Simulation summary

Calculations on MgCr2O(PO4)2 (space group Pnma, #62) with r2SCAN+U yield a conduction-band effective mass of 14.00 m₀.

Calculations on KCaSbI6 (space group P312) with r2SCAN+rVV10 yield a conduction-band effective mass of 1.10 m₀.

Calculations on pyrochlore erbium titanate with DFT-r2SCAN yield a conduction-band effective mass of 1.40 m₀.

Calculations on zirconium titanate (ZrTiO4) (space group Pmmm, #47) (+2.4% uniaxial strain along [010]) with DFT-r2SCAN (remark: doubtful) yield a conduction-band effective mass of 1.12 m₀.

Calculations on NaYTe2 (space group R-3m, #166) with r2SCAN+rVV10 yield a conduction-band effective mass of 0.47 m₀.

With DFT-r2SCAN, we obtain for SrCaHgF6 (space group Imm2, #44) a conduction-band effective mass of 0.71 m₀.

Calculations on Y2Co(SO4)2(TeO3)2 (space group P-1, #2) with r2SCAN+U yield a conduction-band effective mass of 45.00 m₀.

With DFT-r2SCAN, we obtain for NaAlHf2O6 (space group R3) a conduction-band effective mass of 1.59 m₀.

Calculations on AlGaPBi (space group Cc, #9) with DFT-r2SCAN yield a conduction-band effective mass of 0.06 m₀.

With DFT-PBEsol, we obtain for Ba5N4 (space group Cmce, #64) (remark: doubtful: the gap is so narrow that the bands may be inverted) a conduction-band effective mass of 0.59 m₀.

Calculations on SnGe4S3Te2 (space group R3m) (+2.4% biaxial strain in the (0001) plane, other dimensions held) with DFT-r2SCAN yield a conduction-band effective mass of 0.27 m₀.

Calculations on AmOF (space group R-3m, #166) with DFT-r2SCAN yield a conduction-band effective mass of 12.00 m₀.